Computed values

r2SCAN gives Y3Ni2Zn9 (Immm) an Y 4d PDOS per atom integrated over occupied states of 2.7, an yttrium 4d band centre (filled states only, Fermi level at zero) of -2.24 eV, a Ni 3d PDOS per atom integrated over occupied states of 9.0, a nickel 3d band centre (filled states only, Fermi level at zero) of -1.66 eV, a Zn 3d PDOS per atom integrated over occupied states of 9.9 and a zinc 3d band centre (filled states only, Fermi level at zero) of -7.45 eV.
r2SCAN+rVV10 gives C4H4BrKN2O3 (No. 14) an absolute value of eQV_zz/h at the bromine nucleus of 26.8 MHz and a max. NQR freq. (Br) of 15.2 MHz.